| formula | symmetry | case | method | result |
|---|---|---|---|---|
| Cu3Zn | I4/mmm | - | r2SCAN meta-GGA | electrons per atom (filled shells, Cu 3d) 9.8; band centre from the Fermi level (filled shells, Cu 3d) -3.22 eV; electrons per atom (filled shells, Zn 3d) 10; band centre from the Fermi level (filled shells, Zn 3d) -7.72 eV |
| hexagonal NiSrO3 | P63/mmc | at 9 GPa | HSE06 hybrid DFT | change in volume -7.123 % |
| PdNiY2 | P21/m | - | r2SCAN meta-GGA | interband ε2 (3 eV) 11; interband ε2 (5 eV) 6.5 |
| Ga3La2Ge | P-6m2 | - | r2SCAN meta-GGA | field gradient Vzz (La) 4.25 ×10²¹ V/m²; field gradient's asymmetry (La) 0.00; quadrupole coupling size (La) 21.2 MHz; highest NQR line (La) 4.54 MHz; field gradient Vzz (Ge) -7.46 ×10²¹ V/m²; field gradient's asymmetry (Ge) 0.00 |
| ZnPd3La2P4 | P-4m2 | - | r2SCAN meta-GGA | states at the Fermi level 0.37 per eV per atom |
| ZnAg2Pd2 | I4/mmm | spin-orbit: if heavy | r2SCAN meta-GGA | phonon-limited resistivity at 300 K along the best direction in r2SCAN, with any correction for spin-orbit coupling 2.66 μΩ cm; ratio of the highest to the lowest resistivity by direction in r2SCAN, with any correction for spin-orbit coupling 1.02; phonon-limited resistivity at 77 K by Ziman's formula in r2SCAN, with any correction for spin-orbit coupling 0.49 μΩ cm; rise of the phonon-limited resistivity with temperature at 300 K in r2SCAN, with any correction for spin-orbit coupling 0.352 % per K; Drude lifetime of the electrons at 300 K 37.7 fs; plasma energy in r2SCAN 6.93 eV |
| GePS | Pnna | evaluated at temperature T = 300 K | r2SCAN+rVV10 | frequency below which heat is carried in 100 nm grains (50%) 64 cm-1; frequency below which heat is carried in 100 nm grains (90%) 164 cm-1 |
| m-ZrO2 | - | pair made of carbon at the oxygen position and strontium at the zirconium position | r2SCAN meta-GGA | lowest energy found relative to the nearest pair (charge -4, 4.63 Å apart) -0.77 eV; lowest energy found relative to the nearest pair (charge -4, 4.94 Å apart) -0.90 eV |